| Formula | Space group | Case | Theory | Remark | E_surf [J m⁻²] |
|---|---|---|---|---|---|
| Ge2STe | P21/m | (010) surface, 4.0 Å film | hybrid DFT (HSE06) | - | 0.14 |
| monoclinic CsFeSe2 (10-1) | C2/c, monoclinic | - | r2SCAN+rVV10 | - | 0.40 |
| trirutile CoSb2O6 (100) | - | - | DFT (r2SCAN) | - | 1.43 |
| A15 Ta3Sn (321) | - | - | DFT (r2SCAN) | - | 2.20 |
| Co4InGe3 | R3 | (01-12) surface | DFT (r2SCAN) | - | 1.22 |
| tetragonal Ga2SnTe (112) | I-42d, tetragonal | - | DFT (r2SCAN) | - | 0.59 |
| hexagonal Y3RuAl3Si2 (10-10) | P-62m, hexagonal | - | DFT (r2SCAN) | - | 1.46 |
| MnCu3 | I4/mmm | (100) surface | DFT (r2SCAN) | - | 1.66 |
| orthorhombic NbW3Mo2 (110) | Imma, orthorhombic | slab thickness = 8.1 Å | rev-vdW-DF2 | doubtful: it includes the strain energy of another functional's geometry | 3.69 |
| cubic TiTa3N4 (211) | Pm-3m, cubic | terminated by half a layer of Ta2N2, with TiTaN2 beneath | DFT (r2SCAN) | - | 2.06 |
| R-Nb2O5 | C2/m | (311) surface | r2SCAN+rVV10 | - | 0.79 |
| triclinic C4P2F12 (-111) | P-1, triclinic | - | r2SCAN+rVV10 | - | 0.10 |
| monoclinic Ta10W (001) | C2/m, monoclinic | slab thickness = 18.5 Å | hybrid DFT (HSE06) | doubtful: it includes the strain energy of another functional's geometry | 3.03 |
| hexagonal Zr2Si (10-11) | P-62m, hexagonal | - | DFT (r2SCAN) | - | 2.08 |
| rhombohedral NaAsS2 (0001) | R-3, rhombohedral | - | DFT (r2SCAN) | - | 0.21 |
| orthorhombic Sr5Ge2P6 (110) | Pbam, orthorhombic | Sr-terminated, with P, Sr and GeP beneath | r2SCAN+rVV10 | - | 0.92 |
| triclinic Ni7Sc2O10 (-212) | P-1, triclinic | - | r2SCAN+U | - | 1.16 |
| NaPr2OsO6 | P21/c | (010) surface, ending in O over O and Pr | DFT (r2SCAN) | - | 1.40 |
| cubic Zr2W3Si (310) | P4_332, cubic | - | DFT (r2SCAN) | - | 2.61 |
| monoclinic HgCdTe2 (010) | Cm, monoclinic | HgCdTe2-terminated, with HgCdTe2 beneath | r2SCAN+rVV10 | - | 0.28 |
| tetragonal Sr2TiPtO6 (100) | I4/m, tetragonal | slab thickness = 11.0 Å | DFT-PBEsol | - | 1.32 |
| monoclinic SrSc2Hf2N5 (201) | C2/m, monoclinic | - | DFT (r2SCAN) | - | 1.20 |
| monoclinic CsAgZrTe3 (210) | P2_1/m, monoclinic | - | r2SCAN+rVV10 | - | 0.38 |
| trigonal SrCl2·6H2O (02-21) | P321, trigonal | - | r2SCAN+rVV10 | perhaps lowered by a distortion | 0.31 |
| La3As2O | Pnma | (101) surface | r2SCAN+rVV10 | - | 0.95 |
| tetragonal NdHf3S6 (110) | I4_1/amd, tetragonal | - | DFT (r2SCAN) | - | 0.54 |
| tetragonal AgCu2PS4 (112) | I-4, tetragonal | - | DFT (r2SCAN) | - | 0.35 |
| Sn2TeSe | Pmc21 | (012) surface | r2SCAN+rVV10 | - | 0.34 |
| tetragonal SmZn2Al2 (101) | I4/mmm, tetragonal | terminated by half a layer of Sm, with Al beneath | DFT (r2SCAN) | - | 1.51 |
| cubic Cu3Al2W2O12 (210) | Pn-3, cubic | - | r2SCAN+U | may be polar | 1.65 |
| orthorhombic K2Pt8P (010) | Amm2, orthorhombic | alternative slab cut | DFT-PBEsol | - | 1.28 |
| orthorhombic Zr6CuAu2 (133) | Fmmm, orthorhombic | - | DFT-PBEsol | - | 1.67 |